Computed values

Ac1 H1 Pd1 Sb1 [#156] was studied in r2SCAN, where its DOS(E_F) (with SOC) equals 0.24 per eV per atom.